Simulation summary

sodium manganese silicate (Na2MnSiO4) in Pc, absolute temperature 300 K
functional: r²SCAN+U
frequency below which heat is carried in 100 nm grains (50%): 67 cm-1
frequency below which heat is carried in 100 nm grains (90%): 159 cm-1

CaSnO3/SrSnO3 heterostructure, strained to CaSnO3 (001)
functional: a dielectric-dependent hybrid + SOC
remark: this method failed a lab check: barrier for electrons
electron barrier from the first layer into the second: -0.453 eV